DFT results

At the r2SCAN level, Ge3VW4 (I4/mcm, tetragonal) shows a unit-cell volume of 472.2 Å³, a number of formula units Z of 4 and a volume per atom of 14.76 Å³.
At the PBE+D3(BJ) level, β-InSe (P63/mmc) shows a unit-cell volume (Z = 4) of 236.3 Å³.